Q: What does r2SCAN give for NbSiSb (P4/nmm)?
A: The ΔE_f is -0.46 eV atom⁻¹.